bct-boron nitride was studied in SevenNet-l3i5 (machine-learned potential), where its volume of the unit cell (Z = 4) equals 49.88 Å³ and its volume per atom equals 6.235 Å³.
aluminum phosphate (#62) was studied in r2SCAN, where its unit-cell volume equals 242.9 Å³, its number of formula units Z equals 4 and its volume per atom equals 10.12 Å³.
FeMnLa2O6 (#14) was studied in PBE, where its unit cell volume (20 atoms) equals 239.6 Å³.
Within r2SCAN+rVV10, PbLiF3 (#173) is found to have a cell volume of 122.1 Å³ and a number of atoms in the cell of 10.